Simulation summary

When a C atom occupying an O lattice site in Y₂MoO₃(SeO₃)₃ (P1̄, #2) (site 2i at 0.08 0.6 0.38, in the growth that favours it most) is calculated with r2SCAN with HSE06 band edges (remark: further charges may be stable), the formation energy with Fermi level at valence band top (charge +4) is -1.70 eV, the formation energy with Fermi level at valence band top (charge +3) is 0.17 eV, the formation energy with Fermi level at valence band top (charge +2) is 1.83 eV, the formation energy with Fermi level at valence band top (charge +1) is 4.28 eV, the formation energy with Fermi level at valence band top (charge 0) is 7.89 eV and the formation energy with Fermi level at valence band top (charge -1) is 10.28 eV.

We ran r2SCAN+rVV10 with HSE06 band edges on Sr on Cs's site in CsNaTe (P4/nmm) (in the growth that favours it most) and found that its formation energy with Fermi level at valence band top (charge +1) is -1.38 eV and its formation energy with Fermi level at valence band top (charge 0) is 1.46 eV.

We ran r2SCAN with HSE06 band edges on antisite Sr on the Ta sublattice in Sr₂CoTaO₆ (Fm3̄m, #225) (in the growth that favours it most) (remark: further charges may be stable) and found that its formation energy with Fermi level at valence band top (charge -3) is 10.60 eV.

We ran r2SCAN with HSE06 band edges on a Mn atom occupying a Cu lattice site in CuBSeS (Cc, #9) (in the growth that favours it most) and found that its formation energy with Fermi level at valence band top (charge 0) is 2.14 eV, its formation energy with Fermi level at valence band top (charge -1) is 4.71 eV, its formation energy with Fermi level at valence band top (charge -3) is 8.54 eV and its formation energy with Fermi level at valence band top (charge -4) is 11.68 eV.

When a Mg vacancy in Mg₂Sn₂As₃P (C2, #5) (in the growth that favours it most) is calculated with r2SCAN+rVV10 with HSE06 band edges, the formation energy with Fermi level at valence band top (charge +2) is 1.58 eV, the formation energy with Fermi level at valence band top (charge +1) is 1.83 eV, the formation energy with Fermi level at valence band top (charge 0) is 2.38 eV, the formation energy with Fermi level at valence band top (charge -1) is 3.19 eV and the formation energy with Fermi level at valence band top (charge -2) is 3.77 eV.

When a Ho atom occupying a Zn lattice site in brannerite-type ZnV₂O₆ (in the growth that favours it most) is calculated with r2SCAN with HSE06 band edges (remark: further charges may be stable), the formation energy with Fermi level at valence band top (charge +1) is -1.73 eV and the formation energy with Fermi level at valence band top (charge 0) is 1.05 eV.

When a F atom occupying an O lattice site in ScO₂ (C2/m, #12) (site 4i at 0.14 0 0.85, in equilibrium with the phases into which the crystal would decompose) is calculated with r2SCAN with HSE06 band edges (remark: further charges may be stable), the formation energy with Fermi level at valence band top (charge +1) is -0.79 eV.

When an O atom occupying a Cl lattice site in beta-ThCl₄ (in the growth that favours it most) is calculated with r2SCAN+rVV10 with HSE06 band edges, the formation energy with Fermi level at valence band top (charge +1) is 1.31 eV, the formation energy with Fermi level at valence band top (charge 0) is 2.41 eV and the formation energy with Fermi level at valence band top (charge -1) is 3.26 eV.

When a Sr atom occupying a Rb lattice site in RbHfF₅ (Cmce, #64) (in the growth that favours it most) is calculated with r2SCAN with HSE06 band edges (remark: further charges may be stable), the formation energy with Fermi level at valence band top (charge +1) is -5.99 eV and the formation energy with Fermi level at valence band top (charge 0) is 1.32 eV.

When an O atom occupying an As lattice site in LaAs₂ (P2₁/c, #14) (site 4e at 0.46 0.15 0.67, in the growth that favours it most) is calculated with r2SCAN+rVV10 with HSE06 band edges, the formation energy with Fermi level at valence band top (charge +1) is 2.55 eV, the formation energy with Fermi level at valence band top (charge 0) is 1.82 eV and the formation energy with Fermi level at valence band top (charge -1) is 1.83 eV.

When a Br atom occupying a S lattice site in AgAlP₂S₆ (Fdd2, #43) (site 16b at 0.02 0.24 0.5, in the growth that favours it most) is calculated with r2SCAN with HSE06 band edges (remark: further charges may be stable), the formation energy with Fermi level at valence band top (charge +1) is 0.00 eV, the formation energy with Fermi level at valence band top (charge 0) is 1.77 eV and the formation energy with Fermi level at valence band top (charge -1) is 3.45 eV.

When Li on Zn's site in Cd4ZnS5 (R3m) (in the growth that favours it most) is calculated with r2SCAN with HSE06 band edges, the formation energy with Fermi level at valence band top (charge +1) is 0.60 eV, the formation energy with Fermi level at valence band top (charge 0) is 0.76 eV and the formation energy with Fermi level at valence band top (charge -1) is 1.12 eV.

We ran r2SCAN+rVV10 with HSE06 band edges on a native O interstitial in SrSeO₃ (P2₁/c, #14) (in the growth that favours it most) (remark: further charges may be stable) and found that its formation energy with Fermi level at valence band top (charge 0) is 0.91 eV and its formation energy with Fermi level at valence band top (charge -2) is 7.78 eV.

When an O atom occupying a F lattice site in SrZnF₄ (I4₁/a, #88) (in the growth that favours it most) is calculated with r2SCAN with HSE06 band edges, the formation energy with Fermi level at valence band top (charge +2) is -0.87 eV, the formation energy with Fermi level at valence band top (charge 0) is 1.98 eV and the formation energy with Fermi level at valence band top (charge -1) is 5.50 eV.

We ran r2SCAN with HSE06 band edges on a Sn atom occupying a Tl lattice site in KTlO₂ (R3̄m, #166) (in the growth that favours it most) (remark: further charges may be stable) and found that its formation energy with Fermi level at valence band top (charge +1) is -2.13 eV and its formation energy with Fermi level at valence band top (charge 0) is -0.08 eV.

When a Ga vacancy in beta-GaS (P6₃/mmc, #194) (in the growth that favours it most) is calculated with r2SCAN+rVV10 with HSE06 band edges, the formation energy with Fermi level at valence band top (charge +1) is 3.50 eV, the formation energy with Fermi level at valence band top (charge -1) is 3.29 eV, the formation energy with Fermi level at valence band top (charge -2) is 5.56 eV and the formation energy with Fermi level at valence band top (charge -3) is 7.60 eV.

We ran r2SCAN with HSE06 band edges on a Zn atom occupying a Li lattice site in Li₂CN₂ (I4/mmm, #139) (in the growth that favours it most) and found that its formation energy with Fermi level at valence band top (charge +1) is -1.03 eV and its formation energy with Fermi level at valence band top (charge -1) is 6.23 eV.

We ran r2SCAN with HSE06 band edges on a Mg atom occupying a Cu lattice site in Cu₂CdSiSeS₃ (Cm, #8) (in the growth that favours it most) and found that its formation energy with Fermi level at valence band top (charge +1) is -0.23 eV, its formation energy with Fermi level at valence band top (charge 0) is 1.83 eV and its formation energy with Fermi level at valence band top (charge -1) is 4.42 eV.

When a Ge atom occupying an As lattice site in As₂SeS₂ (P2₁/c, #14) (site 4e at 0.29 0.67 0.98, in the growth that favours it most) is calculated with r2SCAN+rVV10 with HSE06 band edges, the formation energy with Fermi level at valence band top (charge +1) is 0.73 eV, the formation energy with Fermi level at valence band top (charge 0) is 1.07 eV and the formation energy with Fermi level at valence band top (charge -1) is 1.80 eV.

We ran r2SCAN+rVV10 with HSE06 band edges on Ni on Ge's site in Ag2GeTe2S (Cmc21) (in the growth that favours it most) (remark: further charges may be stable) and found that its formation energy with Fermi level at valence band top (charge 0) is 1.35 eV, its formation energy with Fermi level at valence band top (charge -1) is 1.41 eV, its formation energy with Fermi level at valence band top (charge -2) is 1.90 eV, its formation energy with Fermi level at valence band top (charge -3) is 2.67 eV and its formation energy with Fermi level at valence band top (charge -4) is 3.67 eV.

When Br on S's site in KTaS5 (P21/c) (site 4e at 0.45 0.08 0.05, in the growth that favours it most) is calculated with r2SCAN with HSE06 band edges, the formation energy with Fermi level at valence band top (charge +1) is 0.09 eV, the formation energy with Fermi level at valence band top (charge 0) is 1.38 eV and the formation energy with Fermi level at valence band top (charge -1) is 2.90 eV.

When interstitial H in chalcopyrite CuInS₂ (in the growth that favours it most) is calculated with r2SCAN with HSE06 band edges (remark: further charges may be stable), the formation energy with Fermi level at valence band top (charge +1) is 0.84 eV and the formation energy with Fermi level at valence band top (charge -1) is 3.10 eV.

We ran r2SCAN+rVV10 with HSE06 band edges on Te vacancy in MgCdTeSe (R3m) (in the growth that favours it most) and found that its formation energy with Fermi level at valence band top (charge +2) is 0.57 eV, its formation energy with Fermi level at valence band top (charge +1) is 1.28 eV, its formation energy with Fermi level at valence band top (charge 0) is 1.17 eV, its formation energy with Fermi level at valence band top (charge -1) is 3.06 eV and its formation energy with Fermi level at valence band top (charge -2) is 4.85 eV.

When C on O's site in AgPO3 (P21/c) (site 4e at 0.12 0.49 0.67, in the growth that favours it most) is calculated with r2SCAN with HSE06 band edges, the formation energy with Fermi level at valence band top (charge -2) is 9.47 eV.